First-principles data

| formula | symmetry | case | theory | average binding energy per inserted F atom [eV] |
|---|---|---|---|---|
| Ca₂Fe₂O₅ | Ima2 | element: F | r2SCAN+U | 2.55 |